Calculated properties

crystal	symmetry	case	functional	result
NaTaO3	R-3	gap: HSE06, wavelength: 589, thickness: 500	an independent-particle absorption spectrum (r²SCAN, shifted to HSE06's gap)	calculated offset of the absorption edge above E_g 0.05 eV; optical constant n at 589 nm 1.92; refractive-index anisotropy at 589 nm 0.147
orthorhombic CuBa₂O₂I	Pmmn	gap: HSE06, wavelength: 589, thickness: 500	an independent-particle absorption spectrum (r²SCAN+rVV10, shifted to HSE06's gap)	calculated offset of the absorption edge above E_g 0.38 eV; polarization anisotropy of the absorption onset 0.55 eV; optical absorption coefficient α at 589 nm 0.00 per μm; maximum theoretical power conversion efficiency (PCE) of a solar absorber layer 500 nm thick 0.3 %; optical constant n at 589 nm 1.93; refractive-index anisotropy at 589 nm 0.070
orthorhombic HgRaTeS	Cmc2₁	gap: own, wavelength: 589, thickness: 500	DFT (r2SCAN)	calculated offset of the absorption edge above E_g 0.03 eV; calculated Kane energy parameter of the lowest vertical band-to-band transition 3.29 eV; polarization anisotropy of the absorption onset 0.51 eV; optical absorption coefficient α at 589 nm 10.88 per μm; maximum theoretical power conversion efficiency (PCE) of a solar absorber layer 500 nm thick 31.9 %; optical constant n at 589 nm 3.05
rhombohedral AlGaSe₂	R3m	gap: HSE06, wavelength: 589, thickness: 500	an independent-particle absorption spectrum (r²SCAN, shifted to HSE06's gap)	calculated offset of the absorption edge above E_g 0.59 eV; polarization anisotropy of the absorption onset 1.00 eV; optical absorption coefficient α at 589 nm 0.00 per μm; maximum theoretical power conversion efficiency (PCE) of a solar absorber layer 500 nm thick 10.9 %; optical constant n at 589 nm 2.83; refractive-index anisotropy at 589 nm 0.007
Lu2TaO4(AsO4)	I-4	gap: HSE06, wavelength: 589, thickness: 500	an independent-particle absorption spectrum (r²SCAN, shifted to HSE06's gap)	calculated offset of the absorption edge above E_g 0.14 eV; optical constant n at 589 nm 2.02; refractive-index anisotropy at 589 nm 0.073
rhombohedral BaSbO₃	R3̄	gap: HSE06, wavelength: 589, thickness: 500	an independent-particle absorption spectrum (r²SCAN+rVV10, shifted to HSE06's gap)	calculated offset of the absorption edge above E_g 1.18 eV; polarization anisotropy of the absorption onset 0.00 eV; optical absorption coefficient α at 589 nm 0.00 per μm; maximum theoretical power conversion efficiency (PCE) of a solar absorber layer 500 nm thick 4.2 %; optical constant n at 589 nm 2.65; refractive-index anisotropy at 589 nm 0.023
BaNb2O4	Pbcm	gap: HSE06, wavelength: 589, thickness: 500	an independent-particle absorption spectrum (r²SCAN, shifted to HSE06's gap)	calculated offset of the absorption edge above E_g 0.13 eV; optical constant n at 589 nm 2.97; refractive-index anisotropy at 589 nm 1.101
CsScO2	Pna21	gap: HSE06, wavelength: 589, thickness: 500	an independent-particle absorption spectrum (r²SCAN+rVV10, shifted to HSE06's gap)	calculated offset of the absorption edge above E_g 0.76 eV; optical constant n at 589 nm 1.83; refractive-index anisotropy at 589 nm 0.004